DFT (r2SCAN) predicts that BaRh$_2$Zn (R3m, #160) has a unit cell volume (hexagonal axes, Z = 3) of 279.2 Å³. SCAN gives B2 LaMg (Pm-3m, #221) a cell volume of 62.55 Å³, a number of atoms in the cell of 2 and a volume per atom of 31.27 Å³. BLYP gives Li$_2$Mo$_2$O$_5$(SeO$_3$)$_2$ (Pmn2$_1$, #31) a cell volume (Z = 12) of 2915 Å³. DFT (PBEsol) predicts that Zr$_5$C$_2$N$_3$ (R-3m, #166) has a unit cell volume (hexagonal axes) of 366.1 Å³ and a number of atoms in the cell of 30. PET-OMAD-S (machine-learned potential) gives SrCaMgAsSb (Cmc21) a unit cell volume of 574.7 Å³ and a number of atoms in the cell of 20. DFT (r2SCAN) gives Co$_2$ZnGe$_2$ (Pmmn, #59) a volume of the conventional unit cell of 133.3 Å³ and a number of formula units Z of 2. HSE06+D3 predicts that divanadium pentasulfide (Pmmn, #59) has a unit cell volume of 357.3 Å³ and a number of formula units Z of 2. CHGNet 0.3.0 (machine-learned potential) predicts that NaLi$_2$MoO$_4$ (P-42$_1$m, #113) has a unit cell volume of 162.1 Å³, a number of atoms in the cell of 16 and a volume per atom of 10.13 Å³. DFT (r2SCAN) predicts that La$_2$Rh$_{12}$Sb$_7$ (P-3, #147) has a volume of the conventional unit cell (Z = 1) of 392.1 Å³. DFT (PBEsol) predicts that full-Heusler ScCo$_2$Sn has a unit cell volume of 228.9 Å³ and a number of formula units Z of 4. r2SCAN+U gives LiFePuO$_6$ (P4$_2$nm, #102) a cell volume V of 205.7 Å³ and a number of atoms in the cell of 18. DFT (r2SCAN) gives InAlN$_2$ (R3m, #160) a cell volume V (hexagonal axes) of 155.1 Å³ and a number of formula units Z of 3.